DFT results

- MgSnO2 (Pmm2): SCAN+rVV10 cell volume (12 atoms) 199.6 Å³
- LaY7O12 (C2/c): DFT-r2SCAN cell volume (Z = 4) 1226 Å³
- Nb4Ge3Sn (Pm): DFT-r2SCAN cell volume 155.5 Å³, number of formula units Z 1, volume per atom 19.44 Å³
- phenacite-type germanium(IV) nitride: PET-OMat-S (machine-learned potential) cell volume (Z = 2) 177.9 Å³
- TaCo3Al2 (P4/mmm): DFT-r2SCAN cell volume (Z = 1) 72.67 Å³
- Cu4Sn (#87): DFT-HSE06 cell volume (Z = 2) 139.1 Å³
- In8PAs3Sb4 (R3m): DFT-PBEsol cell volume (hexagonal axes) 1486 Å³, number of formula units Z 3
- ruthenium monosilicide (#187): DFT-PBE cell volume (Z = 1) 27.14 Å³
- ScZr3N5 (Cmcm): DFT-r2SCAN cell volume 435.6 Å³, number of formula units Z 4
- YNiGe2 (#63): DFT-r2SCAN cell volume 281.4 Å³, number of atoms in the cell 16
- SrInAsO (#156): DFT-r2SCAN cell volume 92.88 Å³, number of atoms in the cell 4, volume per atom 23.22 Å³
- Rb2Cu2TiS4 (#132): HSEsol cell volume 405.4 Å³, number of atoms in the cell 18